{"formula": "TlBS2", "sg": "R-3m", "xc": "r2SCAN meta-GGA", "me* (DOS) [m0]": 1.9, "conduction band effective density of states Nc at 300 K [cm⁻³]": 6.8e+19, "energy distance from the lowest conduction band to the next [eV]": 0.40, "hole mass [m0]": 2.4, "hole density-of-states effective mass [m0]": 6.8, "effective DOS Nv (T = 300 K) [cm⁻³]": 4.4e+20}
{"formula": "rhombohedral Ca₃SnBr₈", "sg": "R-3m", "xc": "r²SCAN+rVV10", "me* (DOS) [m0]": 0.68, "conduction band effective density of states Nc at 300 K [cm⁻³]": 1.4e+19, "energy distance from the lowest conduction band to the next [eV]": 1.31, "hole mass [m0]": 3.0, "hole density-of-states effective mass [m0]": 8.6, "effective DOS Nv (T = 300 K) [cm⁻³]": 6.3e+20}